Ga4Zn4Y3 [No. 71] by DFT-r2SCAN → wavelength (dip in reflectance) 520 nm, reflectance (dip in reflectance) 39 %
Sr4As [No. 221] by r²SCAN+rVV10 → wavelength (dip in reflectance) 600 nm, reflectance (dip in reflectance) 31 %
Co3Fe5 [No. 123] by DFT-r2SCAN → wavelength (dip in reflectance) 490 nm, reflectance (dip in reflectance) 49 %
Bi2Y6TeSe3 [No. 12] by r²SCAN+rVV10 → wavelength (dip in reflectance) 540 nm, reflectance (dip in reflectance) 28 %
IrYGe2 [No. 71] by DFT-r2SCAN → wavelength (dip in reflectance) 670 nm, reflectance (dip in reflectance) 41 %
Ga4Ni4Y3 [No. 217] by DFT-r2SCAN → wavelength (dip in reflectance) 520 nm, reflectance (dip in reflectance) 44 %
NiSrPN [No. 129] by DFT-r2SCAN → wavelength (dip in reflectance) 700 nm, reflectance (dip in reflectance) 13 %
NbMn2Si [No. 225] by DFT-r2SCAN → wavelength (dip in reflectance) 630 nm, reflectance (dip in reflectance) 46 %
Al6AuLa [No. 123] by DFT-r2SCAN → wavelength (dip in reflectance) 620 nm, reflectance (dip in reflectance) 55 %
PdMg3 [No. 194] by DFT-r2SCAN → wavelength (dip in reflectance) 400 nm, reflectance (dip in reflectance) 54 %
SnAu4Sr5 [No. 123] by DFT-r2SCAN → wavelength (dip in reflectance) 450 nm, reflectance (dip in reflectance) 24 %
Zn4Zr3Hf [No. 123] by DFT-r2SCAN → wavelength (dip in reflectance) 410 nm, reflectance (dip in reflectance) 49 %
Pd4ScSr2Ge3 [No. 115] by DFT-r2SCAN → wavelength (dip in reflectance) 520 nm, reflectance (dip in reflectance) 45 %
Ga2AgMg [No. 123] by DFT-r2SCAN → wavelength (dip in reflectance) 670 nm, reflectance (dip in reflectance) 72 %
IrRh3Y4 [No. 123] by DFT-r2SCAN → wavelength (dip in reflectance) 480 nm, reflectance (dip in reflectance) 32 %
Al6AgPdBa2 [No. 166] by DFT-r2SCAN → wavelength (dip in reflectance) 480 nm, reflectance (dip in reflectance) 54 %
AuPt3La2Sb4 [No. 115] by DFT-r2SCAN → wavelength (dip in reflectance) 700 nm, reflectance (dip in reflectance) 49 %
Ni3YAs2 [No. 164] by DFT-r2SCAN → wavelength (dip in reflectance) 690 nm, reflectance (dip in reflectance) 40 %
ScTc2Be9 [P63/mmc] by DFT-r2SCAN → wavelength (dip in reflectance) 450 nm, reflectance (dip in reflectance) 54 %
InMoRh2 [No. 123] by DFT-r2SCAN → wavelength (dip in reflectance) 460 nm, reflectance (dip in reflectance) 53 %
NpYAs2 [No. 123] by DFT-r2SCAN → wavelength (dip in reflectance) 620 nm, reflectance (dip in reflectance) 33 %
Mo2Y5C7 [No. 65] by DFT-r2SCAN → wavelength (dip in reflectance) 700 nm, reflectance (dip in reflectance) 39 %
AlRu2Sc [No. 123] by DFT-r2SCAN → wavelength (dip in reflectance) 530 nm, reflectance (dip in reflectance) 27 %
AuYP2 [No. 129] by DFT-r2SCAN → wavelength (dip in reflectance) 390 nm, reflectance (dip in reflectance) 39 %